First-principles data

- Pd33Se4 in Amm2, orthorhombic: r2SCAN+rVV10 unit-cell volume (Z = 2) 1188 Å³, volume per atom 16.05 Å³
- PtPdTe3S in P3m1: rev-vdW-DF2 unit-cell volume 142.3 Å³, number of formula units Z 1
- ordered Ta0.5Nb0.5As0.5P0.5 in Cm, monoclinic: r2SCAN meta-GGA unit-cell volume (16 atoms) 266.4 Å³
- rock-salt SnTe: MACE-MPA-0 (machine-learned potential) unit-cell volume 261.8 Å³, number of atoms in the cell 8, volume per atom 32.72 Å³
- Na3Ag2AuC6 in C2/m, monoclinic: HSE06 hybrid DFT unit-cell volume (Z = 2) 454.2 Å³, volume per atom 18.92 Å³
- Ta3VN2 in P3m1, trigonal: DFT (PBEsol) unit-cell volume 75.17 Å³, number of atoms in the cell 6
- PtGaO4 in I4_1md, tetragonal: r2SCAN meta-GGA unit-cell volume 249.8 Å³, number of atoms in the cell 24, volume per atom 10.41 Å³
- La2Mo2O9 in P1, triclinic: r2SCAN+rVV10 unit-cell volume 365.0 Å³, number of formula units Z 2, volume per atom 14.04 Å³
- SnSi4C5 in R3m: GFN1-xTB (tight binding) unit-cell volume (hexagonal axes) 349.0 Å³, number of formula units Z 3
- YRu in P6_3/mmc, hexagonal: HSE06 hybrid DFT unit-cell volume (4 atoms) 91.19 Å³
- CePdSn in Pnma: r2SCAN meta-GGA unit-cell volume 285.1 Å³, number of atoms in the cell 12
- Ag2SrSnCl6 in R3: rev-vdW-DF2 unit-cell volume (hexagonal axes) 830.6 Å³, number of atoms in the cell 30, volume per atom 27.69 Å³
- Ag2ZnSiTe4 in I-4, tetragonal: HSE06 hybrid DFT unit-cell volume (16 atoms) 481.5 Å³
- galena (PbS) in Fm-3m: DFT (PBEsol) unit-cell volume 205.8 Å³, number of atoms in the cell 8
- ZnScGaO4 in R3m, rhombohedral: SevenNet-l3i5 (machine-learned potential) unit-cell volume (hexagonal axes) 245.0 Å³, number of atoms in the cell 21
- BaSrPt2Ge6 in Amm2, orthorhombic: r2SCAN meta-GGA unit-cell volume 423.0 Å³, number of formula units Z 2
- Cs2HfBr4F2 in I4/mmm, tetragonal: r2SCAN+rVV10 unit-cell volume (Z = 2) 580.9 Å³
- rock-salt VN in Fm-3m, cubic: r2SCAN+D3(BJ) unit-cell volume 68.08 Å³, number of formula units Z 4, volume per atom 8.510 Å³
- BaZrV2O8 in P-3m1, trigonal: DFT (PBEsol) unit-cell volume 198.0 Å³, number of atoms in the cell 12, volume per atom 16.50 Å³
- B2AlAs3 in I-4m2, tetragonal: DFT (PBEsol) unit-cell volume (Z = 2) 197.5 Å³
- InBO3 in R32, rhombohedral: optB86b-vdW unit-cell volume (hexagonal axes, Z = 3) 163.2 Å³
- Ga2AlBAs4 in P3m1, trigonal: DFT (PBE) unit-cell volume (Z = 1) 169.8 Å³
- ordered Hg0.5Zn0.5Se in C2/m, monoclinic: rev-vdW-DF2 unit-cell volume 353.9 Å³, number of atoms in the cell 16, volume per atom 22.12 Å³
- Sr2Bi2Te5 in P-3m1, trigonal: r2SCAN meta-GGA unit-cell volume 333.4 Å³, number of formula units Z 1